Calculated properties

Within r2SCAN meta-GGA, the orthorhombic Cr1 Sn2 (010) surface in #70 (Sn termination above Cr₂Sn₂) is found to have a work function of 4.18 eV. Within r2SCAN meta-GGA, the tetragonal Al1 Ga1 Mn1 (001) surface in #131 (GaAl termination above Mn) is found to have a work function of 3.76 eV. Within r²SCAN+rVV10, the (130) surface of LiScPt in Cmcm is found to have a work function of 3.65 eV. Within HSEsol, the tetragonal Ga5 Pt1 Rh4 (110) surface in #123 (8.3 Å thick film) is found to have a work function of 4.84 eV. Within r2SCAN meta-GGA, the hexagonal Cu1 Ga1 Mn1 (10-10) surface in #189 (20.1 Å thick film) is found to have a work function of 4.41 eV. Within r2SCAN meta-GGA, the orthorhombic In2 La1 (101) surface in #74 (2 In termination above La) is found to have a work function of 4.29 eV. Within DFT (PBEsol), a (11-20) thin film of Au1 Ba1 Ga2 (thickness ≈ 9 Å, indices referred to the ordered cell) is found to have a work function of 3.13 eV. the tetragonal B2 Co1 Ir5 Mg2 (100) surface in #127 (B termination above Ir) was studied in r2SCAN meta-GGA, where its work function equals 5.28 eV. The (100) surface of HfGaAl in P4/nmm (5.8 Å film) was studied in HSE06 hybrid DFT, where its work function equals 4.11 eV. Within r2SCAN meta-GGA, a (111) thin film of Eu1 Pd3 (thickness ≈ 7 Å, Y substituted for the outermost Eu) is found to have a work function of 4.20 eV. the tetragonal Ni4 P3 Sc1 (102) surface in #123 (spin-restricted) was studied in r2SCAN meta-GGA, where its work function equals 4.32 eV. the hexagonal Se2 Sn1 Ta1 (11-20) surface in #187 (8.5 Å thick film) was studied in r2SCAN meta-GGA, where its work function equals 4.26 eV. the orthorhombic Ag1 F5 Pd1 (110) surface in #71 (F termination above F and AgPdF₂) was studied in r2SCAN meta-GGA, where its work function equals 8.39 eV. A (110) film of FeSi (about 14 Å thick) was studied in DFT (PBEsol), where its work function equals 5.03 eV. The (001) surface of Cu2Sb in P4/nmm was studied in DFT (PBEsol), where its work function equals 4.50 eV. Within DFT-LDA, a (001) thin film of Bi1 Ni1 Se1 (thickness ≈ 9 Å, In substituted for the outermost Bi) is found to have a work function of 4.43 eV.